Crystal  Space group  Case  Functional  Remark  Result
HfNiCuSi2  I-4m2  -  PBEsol+SOC  -  superconducting critical temperature Tc at μ* = 0.10 0.00 K; superconducting critical temperature Tc at μ* = 0.16 0.00 K
ZrSn  Cmcm  -  LDA  -  density of states N(E) averaged over approximately EF ± 0.4 eV 0.495 states/eV per atom
CdZn4Se5  I-4m2  n-type conduction  r²SCAN+SOC  -  thermoelectric power (TEP) at room temperature with doping of 1e+18 per cubic centimetre -227 μV K⁻¹; thermoelectric power (TEP) at room temperature with doping of 1e+19 per cubic centimetre -78 μV K⁻¹; thermoelectric power (TEP) at room temperature with doping of 1e+20 per cubic centimetre -21 μV K⁻¹
YPt2Al2  I4/mmm  -  r²SCAN  -  unscreened free-carrier plasma energy ħω_p 6.27 eV; minimum principal-axis bare plasma energy ħω_p,min 5.17 eV; ħω of the lowest plasmon 16.19 eV; −ε′/ε″ (633 nm) 1.1; solar-weighted absorptance of an optically thick sample 30 %; T_vis of a 10 nm film 41 %
PdPtIn  P21/m  -  r²SCAN  -  mean imaginary dielectric constant ε₂ due to interband transitions at wavelengths of 800 to 2500 nm 19
Ba3Al11  Immm  -  r²SCAN  metallic, and in good metals electrons carry most of the heat  B/G 1.52; longitudinal sound velocity 5.10 km/s; vt 3.02 km/s; average elastic wave velocity vm 3.35 km/s; θ_Debye 348 K; amorphous limit of the lattice thermal conductivity 0.75 W m⁻¹ K⁻¹
SnSe5  C2/m  -  r²SCAN+SOC  The undoped crystal's own electrons and holes change the coefficient by 10 μV/K or more up to 10¹⁸ per cm³ at 600 K and up to 10¹⁹ at 900 K, and the second set's often at heavier doping and lower temperature too. Those values, of which some even have their sign reversed, hang on the gap, and on giving electrons and holes the same relaxation time. r2SCAN usually makes a gap too narrow. HSE06 gives these bands a gap of 0.76 eV  undoped Seebeck coefficient along the third-best conducting direction at room temperature -250 μV K⁻¹; undoped Seebeck coefficient along the third-best conducting direction at 600 K -92 μV K⁻¹; undoped Seebeck coefficient along the third-best conducting direction at 900 K -43 μV K⁻¹
Ni5Al6  Immm  -  r²SCAN  -  elastic shear modulus 83 GPa; Young modulus 213 GPa
MgNiSi  P4/nmm  -  r²SCAN  -  reflectance at a wavelength of 450 nm 36 %; reflectance at a wavelength of 550 nm 44 %; reflectance at a wavelength of 633 nm 47 %; reflectance at a wavelength of 650 nm 49 %
ZrTaFe2  P4/mmm  -  r²SCAN  -  compression modulus 171 GPa
NiIr4  I4/m  -  r²SCAN  -  mass density 20.23 g/cm3; energy above the lowest-energy combination of other phases 16 meV/atom; E_coh 6.62 eV/atom; total DOS at the Fermi energy 1.01 per eV per atom
Ni2CoPdTe6  R3  -  r²SCAN  -  absolute value of the nuclear quadrupole coupling constant of palladium 8.81 MHz; Pd NQR frequency ν_NQR (highest line) 2.64 MHz
MgZrCoRh  P4mm  -  r²SCAN  -  total magnetic moment per atom 0.00 μ_B/atom
C10H6N4O5Zn  P-1  -  r²SCAN+rVV10  -  electron effective mass m* (in-plane) 21 m0; electron effective mass for density of states calculations 12 m0; effective density of states for electrons at room temperature 1.1e+21 per cm³; energy separation to the next conduction band 0.08 eV; mh 8.5 m0; in-plane effective mass of holes 7.5 m0
Mg3CaO4  Cmmm  -  revTPSS  -  cell volume per atom 10.7 Å³ per atom
vacancy-ordered double perovskite Cs2TeBr6  -  -  revPBE  -  calculated minimum direct band gap 2.52 eV